PtSb(10-10) on K3OI(100) by r2SCAN+rVV10 with HSE06 band edges (remark: this method failed a lab check: a barrier's change between two metals on one substrate) -> E_c − E_F at the interface 0.17 eV, E_F − E_v at the interface 2.19 eV
Ta2WC3 in P-3m1, (10-12) surface by r²SCAN -> vacuum work function 3.92 eV